When triclinic C30H34 (No. 2) is calculated with r2SCAN+rVV10, the B/G ratio is 2.33, the longitudinal wave velocity is 3.56 km/s, the transverse acoustic velocity is 1.86 km/s, the mean acoustic wave velocity is 2.08 km/s, the θ_D is 304 K and the minimum lattice thermal conductivity is 0.98 W/m-K.